Simulation summary

| formula | space group | functional | remark | result |
|---|---|---|---|---|
| PbGeCS | P3m1 | PBE+D3 | - | cell volume (4 atoms) 83.32 Å³ |
| Fe4O5 | Cmcm, No. 63 | r2SCAN+U | - | volume of the conventional unit cell 361.4 Å³; number of formula units Z 4 |
| Sr2NiCuAs2 | P-6m2, No. 187 | DFT-PBEsol | - | cell volume 127.9 Å³; number of atoms in the cell 6 |
| ordered Zr0.5Ti0.5O2 | Cm, No. 8 | PET-OMat-S+D3(BJ) (machine-learned potential) | doubtful | unit cell volume 326.9 Å³; number of atoms in the cell 24 |
| NiCu4Al2 | R-3m, No. 166 | hybrid DFT (HSE06) | - | cell volume V (hexagonal axes) 264.5 Å³; number of formula units Z 3; volume per atom 12.59 Å³ |
| In3AlAs4 | P3m1, No. 156 | r2SCAN+D3(BJ)-ATM | - | volume of the unit cell 213.6 Å³; number of formula units Z 1 |
| Zr2NTe | P63/mmc, No. 194 | DFT (r2SCAN) | - | unit cell volume (Z = 2) 141.8 Å³ |
| Ba2TaN3 | C2/c, No. 15 | DFT (r2SCAN) | - | cell volume (Z = 8) 973.0 Å³; volume per atom 20.27 Å³ |